Calculated properties

PBEsol+DMFT predicts that B19 VPt has an electronic specific heat coefficient of 6.556 mJ/(mol K²).
PBEsol+DMFT predicts that Ir<sub>2</sub>Co<sub>5</sub> intermetallic [C2/m] has an electronic specific heat coefficient of 61.432 mJ/(mol K²).
PBEsol+DMFT predicts that Co<sub>5</sub>Pd intermetallic [P4/mmm] has an electronic specific heat coefficient of 102.72 mJ/(mol K²).
PBEsol+DMFT gives a slab cut parallel to the (111) plane of titanium indium nitride Ti<sub>6</sub>In<sub>2</sub>N (thickness t ≈ 10 Å (ordered-cell indices), Fe substitution at the outermost In sites) an electronic specific heat coefficient of 44.946 mJ/(mol K²).
PBEsol+DMFT predicts that a slab cut parallel to the (11-20) plane of PtAu<sub>3</sub> intermetallic (thickness ≈ 7 Å, indexed as {110} in the underlying cubic cell, Pd substituted for the outermost Au) has an electronic specific heat coefficient of 9.100 mJ/(mol K²).
Experimentally, CoB (Pnma) has a Sommerfeld coefficient of 0.66 mJ/(mol K²). PBEsol+DMFT gives the cobalt boride CoB [Pnma] an electronic specific heat coefficient of 0.620 mJ/(mol K²).
PBEsol+DMFT predicts that Nb<sub>2</sub>Ni<sub>2</sub>GeSi [P4mm] has an electronic specific heat coefficient of 15.084 mJ/(mol K²).
PBEsol+DMFT gives CoPtSn<sub>8</sub> intermetallic [C222] an electronic specific heat coefficient of 9.11 mJ/(mol K²).
PBEsol+DMFT predicts that cubic RuLaCs₂O₆ [Fm3̄m] has an electronic specific heat coefficient of 24.17 mJ/(mol K²).
PBEsol+DMFT predicts that TiFe<sub>4</sub>Zn intermetallic [F-43m] ((110) biaxial strain, ε = +1.6%) has an electronic specific heat coefficient of 75.06 mJ/(mol K²).
PBEsol+DMFT gives MoCo<sub>2</sub> intermetallic [Immm] an electronic specific heat coefficient of 21.219 mJ/(mol K²).
PBEsol+DMFT gives the (110) surface of Y<sub>2</sub>PdAg intermetallic [P4/mmm] (9.9 Å slab) an electronic specific heat coefficient of 8.856 mJ/(mol K²).
PBEsol+DMFT gives HfMo [Cmme] an electronic specific heat coefficient of 5.172 mJ/(mol K²).
PBEsol+DMFT predicts that Ta4Mo [I4/m] has an electronic specific heat coefficient of 13.095 mJ/(mol K²).
PBEsol+DMFT gives the scandium cobalt carbide ScCoC<sub>2</sub> [Amm2] an electronic specific heat coefficient of 4.776 mJ/(mol K²).
PBEsol+DMFT predicts that La<sub>3</sub>CoSn intermetallic [Pm-3m] has an electronic specific heat coefficient of 9.320 mJ/(mol K²).
PBEsol+DMFT gives WRu2Ni [P4/mmm] an electronic specific heat coefficient of 6.616 mJ/(mol K²).
PBEsol+DMFT gives YPt<sub>2</sub>NiGa<sub>4</sub> intermetallic [R-3m] an electronic specific heat coefficient of 8.544 mJ/(mol K²).
PBEsol+DMFT gives Nb<sub>2</sub>CoIrNi<sub>8</sub> intermetallic [P-4m2] an electronic specific heat coefficient of 133.8 mJ/(mol K²).
PBEsol+DMFT gives the (110) surface of Co<sub>2</sub>PtCu<sub>2</sub> intermetallic [Immm] (6.3 Å slab) an electronic specific heat coefficient of 126.70 mJ/(mol K²).
PBEsol+DMFT predicts that FePS<sub>4</sub> [C2/m] (lattice fixed to that of FePSe<sub>4</sub>) has an electronic specific heat coefficient of 47.142 mJ/(mol K²).
PBEsol+DMFT predicts that MgPt<sub>2</sub>Ni intermetallic [Cmmm] (under +2.25% shear between [010] and [100]) has an electronic specific heat coefficient of 16.360 mJ/(mol K²).
PBEsol+DMFT predicts that VRh<sub>7</sub> intermetallic [Fm-3m] has an electronic specific heat coefficient of 23.144 mJ/(mol K²).
PBEsol+DMFT predicts that Ti<sub>3</sub>Mn<sub>2</sub>Fe intermetallic [P4/mmm] has an electronic specific heat coefficient of 13.848 mJ/(mol K²).